Simulation summary

According to HSEsol, monoclinic CuO (C2/c) has a conventional cell volume of 83.12 Å³, a number of atoms in the cell of 8 and a volume per atom of 10.39 Å³.
At the HSE06 level, monoclinic Mg2Ge2SbAs2P (C2, No. 5) shows a conventional cell volume of 406.0 Å³ and a number of atoms in the cell of 16.
At the PET-OMat-S (machine-learned potential) level, LaNiCuSi (P-6m2) shows a volume of the conventional unit cell of 145.5 Å³ and a number of formula units Z of 2.
According to MS-PBEl, cubic NaIr2 (Fd-3m, No. 227) has a cell volume of 400.4 Å³ and a number of formula units Z of 8.
According to r2SCAN+D3(BJ), orthorhombic Rb2P5N (Fmmm, No. 69) has a cell volume (32 atoms) of 985.7 Å³ and a volume per atom of 30.80 Å³.
At the PBE+U level, hexagonal AgMnGeO4 (P6222, No. 180) shows a unit cell volume (21 atoms) of 282.0 Å³.
At the PET-OMAD-S (machine-learned potential) level, monoclinic Cd2ZnSTe2 (Cm, No. 8) shows a conventional cell volume (Z = 2) of 343.8 Å³.
At the PBEsol level, LuNbAl4 (F-43m) shows a unit cell volume of 409.4 Å³, a number of atoms in the cell of 24 and a volume per atom of 17.06 Å³.
At the rigid-ion Morse (force field) level, monoclinic SnSi3O8 (C2, No. 5) shows a unit cell volume (24 atoms) of 354.5 Å³.
According to r2SCAN, tetragonal HfTa5Sn2 (P-4m2, No. 115) has a unit cell volume of 151.9 Å³ and a number of formula units Z of 1.
According to r2SCAN, monoclinic Al6AsP5 (Cm, No. 8) has a cell volume (24 atoms) of 500.6 Å³.
At the PET-MAD-S 1.6 (machine-learned potential) level, tetragonal Cs2CaMgSb2 (P-4m2, No. 115) shows a unit cell volume of 238.7 Å³ and a number of atoms in the cell of 6.
According to r2SCAN+D3(BJ), orthorhombic Ta3TeS (Cmcm, No. 63) has a cell volume V (Z = 4) of 412.4 Å³ and a volume per atom of 20.62 Å³.
At the r2SCAN level, tetragonal tricalcium aluminate (I4/mmm, No. 139) shows a unit-cell volume of 252.3 Å³ and a number of formula units Z of 2.
According to PET-OMAD-S (machine-learned potential), Cd2HgSeTe2 (Imm2) has a conventional cell volume (Z = 2) of 387.8 Å³.
At the r2SCAN level, rhombohedral YPt2Al (R-3m, No. 166) shows a unit cell volume (hexagonal axes) of 228.7 Å³, a number of formula units Z of 3 and a volume per atom of 19.06 Å³.
At the r2SCAN level, hexagonal Fe6Ga2B (P-62m, No. 189) shows a cell volume (9 atoms) of 104.5 Å³ and a volume per atom of 11.61 Å³.
At the r2SCAN level, cubic Ta3Nb (Fm-3m, No. 225) shows a cell volume V of 289.4 Å³ and a number of atoms in the cell of 16.
According to r2SCAN, Ba3B12O2 (I4/mmm) has a unit cell volume (Z = 2) of 420.9 Å³ and a volume per atom of 12.38 Å³.
At the SevenNet-0 (machine-learned potential) level, Sr3CaTe4 (Cmmm) shows a unit cell volume of 587.7 Å³, a number of formula units Z of 2 and a volume per atom of 36.73 Å³.
At the r2SCAN+U level, rhombohedral Cs3VF6 (R-3m, No. 166) shows a cell volume V (hexagonal axes, 30 atoms) of 659.1 Å³.
According to PBEsol, orthorhombic Ag2ZnZrSe4 (Fmm2, No. 42) has a unit cell volume (Z = 4) of 816.2 Å³.
At the r2SCAN level, Th2Ni3IrGe4 (P4mm) shows a unit cell volume (10 atoms) of 171.5 Å³ and a volume per atom of 17.15 Å³.
According to PBEsol, β-silicon nitride (P63/m, No. 176) has a unit-cell volume (14 atoms) of 147.9 Å³.
According to LDA, hexagonal Ti5Sn3 (P63/mcm, No. 193) has a cell volume V of 287.5 Å³ and a number of formula units Z of 2.
According to PBEsol, rhombohedral lithium azide (R-3m, No. 166) has a volume of the unit cell (hexagonal axes, Z = 3) of 130.5 Å³ and a volume per atom of 10.88 Å³.
At the PBEsol level, tetragonal lanthanum antimonide (P4/mmm, No. 123) shows a unit cell volume of 57.95 Å³ and a number of formula units Z of 1.
According to r2SCAN, rhombohedral La2SbTe (R-3m, No. 166) has a conventional cell volume (hexagonal axes, 12 atoms) of 417.8 Å³ and a volume per atom of 34.82 Å³.
At the r2SCAN level, tetragonal ScTa2Fe3 (P4/mmm, No. 123) shows a unit-cell volume of 87.34 Å³, a number of formula units Z of 1 and a volume per atom of 14.56 Å³.
According to PBEsol, monoclinic BaSr2Tl3S3Cl3 (Cm, No. 8) has a unit cell volume of 741.7 Å³ and a number of formula units Z of 2.
According to r2SCAN+U, orthorhombic BaNiF5 (Immm, No. 71) has a unit cell volume (14 atoms) of 188.0 Å³.
At the SCAN level, trigonal MgCd2Se3 (P3m1, No. 156) shows a unit-cell volume of 167.0 Å³ and a number of formula units Z of 1.